DFT results

Compound  Case  Theory  Calculated direct gap Eg,dir [eV]  experimental value
rutile titanium dioxide  sheared by +3.6% between the [110] and [001] axes  DFT-HSE06  3.381  unstrained TiO2 (rutile, P42/mnm): smallest direct gap = 3.2 eV